| Formula | Space group | Case | Theory | Result |
|---|---|---|---|---|
| Ta2CrMn2V | C2/m | - | PET-OMat-S (machine-learned potential) | wavenumber of the lowest-lying optical phonon at the Brillouin zone centre (negative if imaginary) 143.9 cm-1 |
| Hf5Cd4Al | P4/mmm | (001) in-plane biaxial strain of +0.5% | vdW-DF2 | density of states within about 0.2 eV of the Fermi energy 0.910 states/eV per atom |
| Mg3CrPt12 | P4/mmm | - | r2SCAN | Cr 3d PDOS at EF (states/eV/Cr atom) 1.34; Pt 5d PDOS at EF (states/eV/Pt atom) 0.89 |
| MnF6 | P-1 | - | spin-polarised G0W0@HSE06 (with PBEsol+U's spin-orbit coupling added) | CBM spin splitting (G0W0+SOC, HSE06 starting point) 1.49 eV; HSE06+G0W0 band gap with spin-orbit coupling 3.79 eV; separation between the CBM and the lowest empty d state in spin-orbit-corrected one-shot GW starting from HSE06 0.00 eV |